| Crystal | Space group | Case | Theory | Remark | Result |
|---|---|---|---|---|---|
| tetragonal Ga4Sb3As | I-42m | - | HSE06 with spin–orbit coupling | - | relaxation-time-normalized electrical conductivity of the undoped crystal at 600 K 0.0030 ×10¹⁸ per Ω m s; relaxation-time-normalized electrical conductivity of the undoped crystal at 900 K 0.064 ×10¹⁸ per Ω m s |
| Ni3Sn4/β-Ga2O3(001) | - | - | r²SCAN with HSE06 band edges | this method failed its lab check | barrier height ΦBn 1.28 eV; barrier height ΦBp 2.90 eV |
| Rb4ClBr3 | Pm-3m | +2.4% uniaxial strain along [110], other dimensions held | HSE06 | - | calculated direct band gap 5.442 eV; ΔE vs. the undeformed cell 1.537 meV/atom; uniaxial stress (tension positive) 0.488 GPa |
| orthorhombic AgSH (silver hydrosulfide) | Aem2 | - | r²SCAN+rVV10 | - | √⟨u_a²⟩ of S at 298 K 0.205 Å; √⟨u_b²⟩ of S at 298 K 0.230 Å; rms displacement of S along c at 298 K 0.189 Å |
| trigonal Ba3ZnSb2O9 | P-3m1 | - | r2SCAN | - | Ba 5p orbital occupancy per atom 5.9; Ba 5p-band center vs. VBM (occupied states) -10.16 eV; Zn 3d orbital occupancy per atom 10; Zn 3d-band center vs. VBM (occupied states) -4.24 eV; Sb 5s orbital occupancy per atom 0.7; Sb 5s-band center vs. VBM (occupied states) -8.01 eV |
| trigonal Zn2SeTe | P3m1 | - | LDA | - | lowest optical-branch frequency at the BZ center (negative for an imaginary mode) 25.85 cm⁻¹ |
| tetragonal Ba5Sb2O2 | P4/mmm | holes | r²SCAN with spin–orbit coupling | The undoped crystal's own electrons and holes change the coefficient by 10 μV/K or more up to 10¹⁸ per cm³ at 600 K and up to 10¹⁹ at 900 K, and the second set's often at heavier doping and lower temperature too. Those values hang on the gap, and on giving electrons and holes the same relaxation time. r2SCAN usually makes a gap too narrow. HSE06 gives these bands a gap of 0.68 eV | Seebeck coefficient (1e+18 cm⁻³ doping, 600 K) 419 μV K⁻¹; Seebeck coefficient (1e+19 cm⁻³ doping, 600 K) 268 μV K⁻¹; Seebeck coefficient (1e+20 cm⁻³ doping, 600 K) 128 μV K⁻¹; Seebeck coefficient (1e+21 cm⁻³ doping, 600 K) 46 μV K⁻¹ |
| Si1−xSnx (x = 0.067) | Fd-3m | statistically disordered mixed crystal | r2SCAN | - | cell volume per atom 21.0 Å³/atom |